With HSE06 + SOC, we obtain for holes in InAl(BO3)2 (R-3) a S at carrier concentration 1e+18 cm⁻³ and T = 900 K of 893 μV K⁻¹, a S at carrier concentration 1e+19 cm⁻³ and T = 900 K of 695 μV K⁻¹, a S at carrier concentration 1e+20 cm⁻³ and T = 900 K of 496 μV K⁻¹ and a S at carrier concentration 1e+21 cm⁻³ and T = 900 K of 298 μV K⁻¹.

Calculations on a PtSTe/PtSe2 van der Waals heterostructure with r²SCAN+rVV10 yield an adhesion energy of 15.30 meV/Å², a separation between the two sheets of 3.599 Å and an interface dipole of -0.265 eV.

Calculations on C8H5F (P21, No. 4) with r²SCAN+rVV10 yield a bulk/shear modulus ratio of 2.53, a longitudinal acoustic velocity of 3.35 km/s, a v_t of 1.70 km/s, a mean sound speed of 1.91 km/s, a Θ_D of 262 K and a κ_ph,min of 0.80 W/(m K).

Calculations on La2Ag2O2SeS (P4mm, No. 99) with r2SCAN meta-GGA yield an average frequency weighted by the Ag partial VDOS of 76 cm^-1, an average frequency weighted by the La partial VDOS of 131 cm^-1, an average frequency weighted by the O partial VDOS of 367 cm^-1, an average frequency weighted by the Se partial VDOS of 126 cm^-1 and an average frequency weighted by the S partial VDOS of 191 cm^-1.

With r²SCAN+rVV10, we obtain for Ag2CdSiTe3Se (Cm, No. 8) an occupied Te 5s band centre relative to the VBM of -11.35 eV, a Te 5p PDOS per atom integrated over occupied states of 4.6, an occupied Te 5p band centre relative to the VBM of -2.73 eV, a Se 4p PDOS per atom integrated over occupied states of 4.8 and an occupied Se 4p band centre relative to the VBM of -3.32 eV.

With r²SCAN+rVV10, we obtain for Rb2PbCeS4 (P2/m, No. 10) a ΔE_hull of 1 meV/atom, a cohesive energy of 4.22 eV per atom, a crystal density of 4.62 g/cm³ and an energy of formation including the spin-orbit interaction of -1.513 eV per atom.

Calculations on NiCrO(PO4) (C2/c) (at 300 K) with r²SCAN+U yield a third-order anharmonic force in classically sampled thermal configurations as a percent of the harmonic force of 13, a percentage of the inverse lifetime of heat-carrying phonons due to four-phonon collisions of 9 and a percent of lattice heat conduction due to interband phonon tunneling of 3.

With r2SCAN meta-GGA, we obtain for Cu2PtSi (Immm) a Cu 3d PDOS per atom integrated over occupied states of 9.7, a centroid of the occupied Cu 3d PDOS (E_F = 0) of -3.07 eV, a Pt 5d PDOS per atom integrated over occupied states of 9.1, a centroid of the occupied Pt 5d PDOS (E_F = 0) of -4.13 eV, a Si 3p PDOS per atom integrated over occupied states of 3.0 and a centroid of the occupied Si 3p PDOS (E_F = 0) of -5.05 eV.

Calculations on ZnSe (100) [F-43m] with an YN (100) [Fm-3m] overlayer with r²SCAN+rVV10 with HSE06 band edges yield a valence-band offset (YN minus ZnSe) of -0.14 eV and a conduction-band offset (YN minus ZnSe) of -1.41 eV.

Calculations on a neutral praseodymium vacancy (V_Pr) in PrCuSi (P63/mmc, No. 194) (Pr-rich regime) with r2SCAN meta-GGA yield a formation energy without structural relaxation of 4.53 eV and a ΔM_tot (excluding 4f moments) of 0.0 μ_B.

Calculations on ZnMnGa4Se8 (C2, No. 5) with r²SCAN+rVV10 yield an energy offset ΔE to the next same-spin valence band of 0.01 eV.

Calculations on Tl (0001) bonded to TaN-terminated TaN (10−11) (tungsten carbide type) with r²SCAN+rVV10 yield a work of separation W_sep of 1.42 J m⁻², an adhesion work (no more than twice the surface energy of the metal) of 0.94 J m⁻², an equilibrium wetting angle θ_eq of 0 deg and a separation between the metal and substrate slabs of 2.56 Å.

Calculations on spinel CdIn2Se4 (Fd-3m) with r²SCAN+rVV10 yield a bulk modulus K of 63 GPa.

With r2SCAN meta-GGA, we obtain for Au14InSb (Amm2, No. 38) an Au 5d PDOS at E_F (states/eV/Au atom) of 0.084, an In 5s PDOS at E_F (states/eV/In atom) of 0.14, an In 5p PDOS at E_F (states/eV/In atom) of 0.35, a Sb 5s PDOS at E_F (states/eV/Sb atom) of 0.077 and a Sb 5p PDOS at E_F (states/eV/Sb atom) of 0.52.

With MACE-MPA-0 (machine-learned potential), we obtain for ScAgZnAl (F-43m, No. 216) (under biaxial strain of +3% in the (001) plane, other dimensions fixed) a frequency of the lowest Γ-point optical mode (negative values denote imaginary frequencies) of 98.01 cm^-1.

With r2SCAN meta-GGA, we obtain for LaPtGe2 (Immm) a mean imaginary dielectric constant ε₂ due to interband transitions at wavelengths of 800 to 2500 nm of 24.